According to DFT (r2SCAN), Al2 O7 Sb2 Sr1 (space group R32) has a ΔHf of -2.53 eV/atom.
According to r²SCAN+U+rVV10, O5 Sb2 Zn2 (space group P21/c) (spin-paired calculation) has a ΔHf of -1.57 eV/atom.
According to DFT (r2SCAN), Ge1 O3 Zn2 (space group P-1) has a ΔHf of -1.51 eV/atom.
According to DFT (r2SCAN), Cu21Ag19 (space group P1) has a ΔHf of 0.12 eV/atom.
According to DFT (r2SCAN), the tungsten cobalt platinum silicide W2CoPtSi2 (space group R-3m) has a ΔHf of 0.33 eV/atom.
At the r²SCAN+rVV10 level, tetragonal copper(I) sulfide shows a ΔHf of -0.20 eV/atom. When Cu2S (P21/c) is measured, the formation enthalpy is -19 kcal/mol, or -0.275 eV/atom (crystalline, from alpha sulfur).
At the DFT-PBEsol level, C1 Ge2 Nb1 Pb2 (space group I-4m2) shows a ΔHf of 0.92 eV/atom.
At the MACE-MPA-0 (machine-learned potential) level, Au2AgSi (space group R-3m) (remark: doubtful: it relaxed to a cell whose proportions differ from the given one's by over 8%) shows a ΔHf of 0.07 eV/atom.
According to PET-OMat-S (machine-learned potential), MnReGa2Si2 (space group Imma) has a ΔHf of -0.26 eV/atom.
At the rSCAN level, Pd5InSe (space group P4/mmm) (remark: doubtful: it includes the strain energy of another functional's geometry) shows a ΔHf of -0.41 eV/atom.
According to r²SCAN+rVV10, H1 O1 Sc1 Se1 (space group Cmc21) (remark: doubtful: it includes the strain energy of another functional's geometry) has a ΔHf of -2.01 eV/atom.
At the r²SCAN+U level, the lead cobalt neptunium oxide Pb2CoNpO8 (space group Cmmm) shows a ΔHf of -1.69 eV/atom.
According to DFT (LDA), the gold zirconium sulfide Au4ZrS4 (space group I-42m) has a ΔHf of -0.37 eV/atom.
At the DFT (r2SCAN) level, the La-Zn-Al compound La3Zn3Al8 (space group Immm) shows a ΔHf of -0.40 eV/atom.
At the hybrid DFT (HSE06) level, the calcium manganese tin oxide Ca3Mn3SnO8 (space group R-3m) shows a ΔHf of -2.29 eV/atom.
According to DFT (r2SCAN), the bismuth ruthenium oxide Bi12RuO20 (space group I23) has a ΔHf of -1.23 eV/atom.
At the DFT (r2SCAN) level, the Ti-Zn-Rh-Ga compound TiZnRhGa (space group I-4m2) shows a ΔHf of -0.57 eV/atom.
At the MACE-MPA-0 (machine-learned potential) level, the Nb-Mo compound NbMo3 (space group Fm-3m) shows a ΔHf of -0.08 eV/atom.
According to DFT (r2SCAN), the Ti-Co-Cu-Al compound Ti2Co2CuAl5 (space group P4/mbm) has a ΔHf of -0.37 eV/atom.
According to r²SCAN+rVV10, the potassium sodium chloride K4NaCl5 (space group R-3m) has a ΔHf of -2.25 eV/atom.
According to r²SCAN+rVV10, C17H26N2O9 (space group P1) has a ΔHf of -0.43 eV/atom.
According to optB88-vdW, the tantalum niobium carbide TaNb2C3 (space group P4/nmm) (remark: doubtful: it includes the strain energy of another functional's geometry) has a ΔHf of -0.70 eV/atom.
According to PET-MAD-S 1.6 (machine-learned potential), the Li-Mg-Sc-Pt compound LiMg3Sc4Pt4 (space group P-1) has a ΔHf of -0.95 eV/atom.
According to DFT (r2SCAN), the tantalum zinc germanide TaZnGe2 (space group P4/mmm) has a ΔHf of 0.19 eV/atom.